Calculated properties

Compound	Space group	System	Functional	Result
Ba2ScSbO6	Fm-3m	at 600 K	DFT-r2SCAN	upper cut-off frequency enclosing 50% of the integrated spectral thermal conductivity κ(ω) 71 cm^-1; upper cut-off frequency enclosing 90% of the integrated spectral thermal conductivity κ(ω) 267 cm^-1
MgMnAu2	P4/mmm, no. 123	-	DFT-r2SCAN	mean imaginary dielectric constant ε₂ due to interband transitions at wavelengths of 800 to 2500 nm 30
Mg2Cd2S3Se	Cm, no. 8	neutral vacant Mg site (Va_Mg) (next to 3 S and 1 Se), 32-atom host supercell	MGGAC	total magnetization of the cell 1.999 Bohr magnetons; largest single-site spin moment (m_max) 0.320 Bohr magnetons
Sc2TeSe2	Immm, no. 71	H in an interstitial position (H_i), growth conditions giving the lowest defect formation energy	r2SCAN+rVV10 with HSE06 band edges	ΔH_f (E_F = E_VBM + E_g/2) 1.33 eV
CsKTi2Br8	P-1	-	r2SCAN+U+rVV10	electron band mass 28.00 m₀
Ac2IrTe	R-3m, no. 166	-	r2SCAN+rVV10	EFG tensor eigenvalue V_zz for Ac -7.19 ×10²¹ V/m²; Ac-site field-gradient asymmetry parameter 0.00; EFG tensor eigenvalue V_zz for Te 8.09 ×10²¹ V/m²; Te-site field-gradient asymmetry parameter 0.00
Ba2Au4BiSb3	P-4m2, no. 115	-	r2SCAN+rVV10	number of 5p electrons per barium atom in filled states 6.0; DOS-weighted average of E − E_F over occupied Ba 5p states -13.91 eV; number of 5d electrons per gold atom in filled states 9.7; DOS-weighted average of E − E_F over occupied Au 5d states -4.84 eV; number of 6s electrons per bismuth atom in filled states 1.9; DOS-weighted average of E − E_F over occupied Bi 6s states -11.18 eV
Ba3Mg2Zn4	C2/m, no. 12	-	DFT-r2SCAN	mean atoms-in-molecules (AIM) charge on Ba 1.09 e; mean atoms-in-molecules (AIM) charge on Mg 1.05 e; mean atoms-in-molecules (AIM) charge on Zn -1.34 e
MgVO2	R-3m	-	DFT-r2SCAN	energy gain of the lowest magnetic state found (collinear or noncollinear) over the trial's own order 1.3 meV per magnetic atom; energy gain of noncollinear order at fixed geometry 31.4 meV per magnetic atom; ∠(S_i, S_j) for the closest spins that are neither parallel nor antiparallel 120 degrees; noncollinear (NCL) energy gain ΔE vs. the lowest collinear (CL) state 1.3 meV per magnetic atom; noncoplanar energy gain ΔE vs. the lowest collinear or coplanar spin arrangement 0.0 meV per magnetic atom; stabilization energy of the lowest collinear or noncollinear state relative to the ferromagnet 345 meV per magnetic atom
LaSc2Pd4Al	R-3m	-	DFT-r2SCAN	ε_2 at 3 eV excluding the intraband (Drude) term 8.7; ε_2 at 5 eV excluding the intraband (Drude) term 8.6
CaMgNi	P-62m, no. 189	-	DFT-r2SCAN	EFG tensor eigenvalue V_zz for Ca -0.81 ×10²¹ V/m²; Ca-site field-gradient asymmetry parameter 0.04; Ca quadrupolar coupling constant C_Q (absolute value) 0.804 MHz; maximum calcium nuclear quadrupole resonance (NQR) frequency 0.172 MHz; EFG tensor eigenvalue V_zz for Mg -0.63 ×10²¹ V/m²; Mg-site field-gradient asymmetry parameter 0.42
Sn4(C2O4)(PO4)2	P21/c	P 2p3/2 core level	DFT-HSE06	binding energy relative to the valence band maximum 131.46 eV